CuPdTiZr (space group P4mm, No. 99); r2SCAN meta-GGA; absorption cross section per unit volume of a small sphere in water from 400 to 700 nm: 14 μm²/μm³; absorption cross section per unit volume of a small sphere in water from 700 to 1350 nm: 4.3 μm²/μm³
Rh2TaHf3 (space group P4/mmm, No. 123); r2SCAN meta-GGA; absorption cross section per unit volume of a small sphere in water from 400 to 700 nm: 19 μm²/μm³; absorption cross section per unit volume of a small sphere in water from 700 to 1350 nm: 3.6 μm²/μm³
Zn8NbTa3 (space group P3m1, No. 156); r2SCAN meta-GGA; absorption cross section per unit volume of a small sphere in water from 400 to 700 nm: 16 μm²/μm³; absorption cross section per unit volume of a small sphere in water from 700 to 1350 nm: 3.7 μm²/μm³
RuMo (space group C2/m, No. 12); r2SCAN meta-GGA; absorption cross section per unit volume of a small sphere in water from 400 to 700 nm: 7.5 μm²/μm³; absorption cross section per unit volume of a small sphere in water from 700 to 1350 nm: 2.6 μm²/μm³
La2MgAu3Ge4 (space group P-4m2); r2SCAN meta-GGA; absorption cross section per unit volume of a small sphere in water from 400 to 700 nm: 14 μm²/μm³; absorption cross section per unit volume of a small sphere in water from 700 to 1350 nm: 6.2 μm²/μm³
Ru3VSc2 (space group Cmmm, No. 65); r2SCAN meta-GGA; absorption cross section per unit volume of a small sphere in water from 400 to 700 nm: 9.4 μm²/μm³; absorption cross section per unit volume of a small sphere in water from 700 to 1350 nm: 3.4 μm²/μm³
SrGaZr2N4 (space group Cmcm); r2SCAN meta-GGA; absorption cross section per unit volume of a small sphere in water from 400 to 700 nm: 6.1 μm²/μm³; absorption cross section per unit volume of a small sphere in water from 700 to 1350 nm: 12 μm²/μm³
BaRuZn3 (space group Pm-3m); r2SCAN meta-GGA; absorption cross section per unit volume of a small sphere in water from 400 to 700 nm: 24 μm²/μm³; absorption cross section per unit volume of a small sphere in water from 700 to 1350 nm: 15 μm²/μm³
Al2CaGe2 (space group P63/mmc, No. 194); r2SCAN meta-GGA; absorption cross section per unit volume of a small sphere in water from 400 to 700 nm: 4.7 μm²/μm³; absorption cross section per unit volume of a small sphere in water from 700 to 1350 nm: 1.1 μm²/μm³
VIr2Pt (space group P4/mmm); r2SCAN meta-GGA; absorption cross section per unit volume of a small sphere in water from 400 to 700 nm: 6.3 μm²/μm³; absorption cross section per unit volume of a small sphere in water from 700 to 1350 nm: 3.2 μm²/μm³
Mg4La (space group Immm, No. 71); r2SCAN meta-GGA; absorption cross section per unit volume of a small sphere in water from 400 to 700 nm: 15 μm²/μm³; absorption cross section per unit volume of a small sphere in water from 700 to 1350 nm: 3.2 μm²/μm³
Rh3YB2 (space group P6/mmm, No. 191); r2SCAN meta-GGA; absorption cross section per unit volume of a small sphere in water from 400 to 700 nm: 18 μm²/μm³; absorption cross section per unit volume of a small sphere in water from 700 to 1350 nm: 3.8 μm²/μm³
La2Zn3 (space group Fdd2); r2SCAN meta-GGA; absorption cross section per unit volume of a small sphere in water from 400 to 700 nm: 20 μm²/μm³; absorption cross section per unit volume of a small sphere in water from 700 to 1350 nm: 4.0 μm²/μm³
IrCaGe2 (space group Cmcm, No. 63); r2SCAN meta-GGA; absorption cross section per unit volume of a small sphere in water from 400 to 700 nm: 24 μm²/μm³; absorption cross section per unit volume of a small sphere in water from 700 to 1350 nm: 7.4 μm²/μm³
InZn (space group P21/m, No. 11); r2SCAN meta-GGA; absorption cross section per unit volume of a small sphere in water from 400 to 700 nm: 5.8 μm²/μm³; absorption cross section per unit volume of a small sphere in water from 700 to 1350 nm: 2.4 μm²/μm³
Zn2Ag4Y (space group I4/mmm, No. 139); r2SCAN meta-GGA; absorption cross section per unit volume of a small sphere in water from 400 to 700 nm: 22 μm²/μm³; absorption cross section per unit volume of a small sphere in water from 700 to 1350 nm: 4.1 μm²/μm³
Ca5Ge3 (space group I4/mcm, No. 140); r2SCAN meta-GGA; absorption cross section per unit volume of a small sphere in water from 400 to 700 nm: 12 μm²/μm³; absorption cross section per unit volume of a small sphere in water from 700 to 1350 nm: 2.8 μm²/μm³
CoYB (space group P4/nmm, No. 129); r2SCAN+rVV10; absorption cross section per unit volume of a small sphere in water from 400 to 700 nm: 23 μm²/μm³; absorption cross section per unit volume of a small sphere in water from 700 to 1350 nm: 6.3 μm²/μm³
Y2MgAl2 (space group Cmmm); r2SCAN meta-GGA; absorption cross section per unit volume of a small sphere in water from 400 to 700 nm: 19 μm²/μm³; absorption cross section per unit volume of a small sphere in water from 700 to 1350 nm: 4.7 μm²/μm³
In3Ir2Ca (space group Cmcm, No. 63); r2SCAN meta-GGA; absorption cross section per unit volume of a small sphere in water from 400 to 700 nm: 21 μm²/μm³; absorption cross section per unit volume of a small sphere in water from 700 to 1350 nm: 7.4 μm²/μm³
Al2Zn7 (space group P-31m, No. 162); r2SCAN meta-GGA; absorption cross section per unit volume of a small sphere in water from 400 to 700 nm: 6.4 μm²/μm³; absorption cross section per unit volume of a small sphere in water from 700 to 1350 nm: 0.50 μm²/μm³
Al2Mg2Y (space group I4/mmm, No. 139); r2SCAN meta-GGA; absorption cross section per unit volume of a small sphere in water from 400 to 700 nm: 15 μm²/μm³; absorption cross section per unit volume of a small sphere in water from 700 to 1350 nm: 4.5 μm²/μm³
Pb4Pt2BaNa (space group Amm2, No. 38); r2SCAN meta-GGA; absorption cross section per unit volume of a small sphere in water from 400 to 700 nm: 16 μm²/μm³; absorption cross section per unit volume of a small sphere in water from 700 to 1350 nm: 7.3 μm²/μm³
Zr3InN (space group C2/m); r2SCAN meta-GGA; absorption cross section per unit volume of a small sphere in water from 400 to 700 nm: 14 μm²/μm³; absorption cross section per unit volume of a small sphere in water from 700 to 1350 nm: 4.5 μm²/μm³